First-principles data

monoclinic FeRh$_{2}$Pt$_{8}$ (C2/m) | r²SCAN | shear modulus of elasticity 95.7 GPa | elastic modulus 255 GPa | ν 0.33 | ρ 18.6 g/cc | bulk modulus of elasticity 254 GPa | universal anisotropy index A^U 0.46
orthorhombic Hf$_{2}$TiN (C222$_{1}$) | r²SCAN | shear modulus of elasticity 76 GPa | elastic modulus 198 GPa
monoclinic C$_{4}$H$_{14}$O$_{6}$P$_{2}$Sn (P2$_{1}$/c) | r²SCAN+rVV10 | shear modulus of elasticity 8.9 GPa | elastic modulus 21.8 GPa | ν 0.23 | ρ 2.18 g/cc | bulk modulus of elasticity 11.6 GPa | universal anisotropy index A^U 1.5
orthorhombic W$_{2}$RhIr$_{2}$B$_{5}$ (Imm2) | r²SCAN | shear modulus of elasticity 187 GPa | elastic modulus 467 GPa | ν 0.25 | ρ 14.3 g/cc | bulk modulus of elasticity 309 GPa | universal anisotropy index A^U 0.10
orthorhombic CaCo$_{5}$P$_{3}$ (Cmcm) | r²SCAN | shear modulus of elasticity 99.1 GPa | elastic modulus 250 GPa | ν 0.26 | ρ 6.23 g/cc | bulk modulus of elasticity 174 GPa | universal anisotropy index A^U 0.29
orthorhombic CaAu$_{2}$Sb (Pmmm) | r²SCAN | shear modulus of elasticity 27.6 GPa | elastic modulus 72.3 GPa | ν 0.31 | ρ 9.90 g/cc | bulk modulus of elasticity 53.5 GPa | universal anisotropy index A^U 1.3
B82-Zr2Al (P63/mmc) | r²SCAN | shear modulus of elasticity 58.6 GPa | elastic modulus 149 GPa | ν 0.27 | ρ 5.64 g/cc | bulk modulus of elasticity 107 GPa | universal anisotropy index A^U 0.22; vs measured: Zr2Al (phase not stated): density 5.654 g/cm³ (X-ray density)
trigonal ZnSnTeO$_{6}$ (P321) | r²SCAN | shear modulus of elasticity 65.3 GPa | elastic modulus 172 GPa | ν 0.32 | ρ 6.51 g/cc | bulk modulus of elasticity 157 GPa | universal anisotropy index A^U 0.36
ScZrCu6 (Pmm2) | r²SCAN | shear modulus of elasticity 39.5 GPa | elastic modulus 108 GPa | ν 0.36 | ρ 7.65 g/cc | bulk modulus of elasticity 132 GPa | universal anisotropy index A^U 0.45
hexagonal Y$_{3}$RuGa$_{3}$Sn$_{2}$ (P$\bar{6}$2m) | r²SCAN | shear modulus of elasticity 46.0 GPa | elastic modulus 115 GPa | ν 0.25 | ρ 6.85 g/cc | bulk modulus of elasticity 76.5 GPa | universal anisotropy index A^U 0.68
rhombohedral CaBi$_{3}$O$_{6}$ (R$\bar{3}$) | r²SCAN | shear modulus of elasticity 33.6 GPa | elastic modulus 89.0 GPa | ν 0.32 | ρ 7.90 g/cc | bulk modulus of elasticity 78.4 GPa | universal anisotropy index A^U 0.79
tetragonal CaPr$_{2}$ErZn$_{2}$ (P4/mmm) | r²SCAN | shear modulus of elasticity 19 GPa | elastic modulus 50 GPa